Compound & Symmetry & System & Method & Remark & Result \\
\hline
orthorhombic K1 Na1 Te1 & Pnma, orthorhombic & iodine-for-tellurium substitution (ITe), at the allowed chemical potentials that minimize its formation energy & r²SCAN+rVV10 with HSE06 band edges & further charges may be stable & defect formation energy at the valence band maximum (q = +1) -1.77 eV; defect formation energy at the valence band maximum (q = 0) 1.06 eV \\
BiZn2VO6 & P-1 & Al on Zn's site, site 2i at 0.28 0.91 0.59, in the growth that favours it most & r²SCAN with HSE06 band edges & further charges may be stable & defect formation energy at the valence band maximum (q = +1) -1.88 eV \\
CoP2 & P21/c & Si on P's site, site 4e at 0.34 0.63 0.13, in the growth that favours it most & r²SCAN with HSE06 band edges & - & defect formation energy at the valence band maximum (q = 0) 1.28 eV; defect formation energy at the valence band maximum (q = -1) 1.29 eV \\
Al4SnO7 & Pmn21 & In on Sn's site, in the growth that favours it most & r²SCAN with HSE06 band edges & - & defect formation energy at the valence band maximum (q = +1) 0.12 eV; defect formation energy at the valence band maximum (q = 0) 1.14 eV; defect formation energy at the valence band maximum (q = -1) 3.51 eV \\